DFT results

PET-OMat-S (machine-learned potential) predicts that Mn5Fe (space group P-62m, No. 189) has a mean atomic volume of 11 Å³/atom.
mBEEF predicts that IrO2 (space group Pa-3, No. 205) (+1.5% equibiaxial strain in (001)) has a N(E) within ~0.4 eV of EF of 0.634 states/eV per atom.
r2SCAN gives a random alloy of Ru0.5Co0.5 (space group P63/mmc) a mean atomic volume of 12 Å³/atom.
r2SCAN gives Hf2W2C3 (space group C2/m, No. 12) a Fermi-level density of states of 0.37 per eV per atom.
r2SCAN+rVV10 predicts that Ba4PtN (space group C2/m, No. 12) has a repeat distance per layer in the bulk of 7.48 Å and a shortest interatomic distance between layers of 4.89 Å.
Boltzmann equation in r2SCAN+rVV10 predicts that RbTlIn2Se4 (space group P4/nbm, No. 125) (temperature: 300) has a direction-averaged lattice contribution to the thermal conductivity at 300 K from Boltzmann transport theory at the r2SCAN level of 0.62 W/(m K), a lattice thermal conductivity along the least conductive direction at 300 K (BTE, r2SCAN) of 0.37 W/(m K), a lattice thermal conductivity anisotropy ratio κ_max/κ_min at 300 K (BTE, r2SCAN) of 3.04, a mean ratio of phonon line width to phonon frequency at 300 K (DFT-BTE, r2SCAN) of 4.80 % and a coherence fraction κC/(κP + κC) at 300 K from r2SCAN BTE calculations of 19.00 %.
r2SCAN gives ZnGa11 (space group P6/mmm) a bare conduction-electron plasma energy Ep of 10.35 eV, a minimum unscreened ħω_p over polarizations of 9.54 eV, a lowest plasmon energy of 13.49 eV, a plasmonic figure of merit −ε′/ε″ at 633 nm of 3.8, a solar-weighted absorptance of an optically thick sample of 6 % and a daylight transmittance of a 10 nm film of 9 %.
r2SCAN predicts that BaCa6O(PO4)4 (space group R-3m, No. 166) has a heat of formation of -3.2 eV/atom.